Simulation summary

## orthorhombic tin(II) chloride fluoride (space group Pnma)
r²SCAN+rVV10 results
magnetic moment: 0.00 μB per formula unit

## Bi8In2RhIrTa4O28 (space group P1)
HSE06 results
magnetic moment: 0.00 μB per formula unit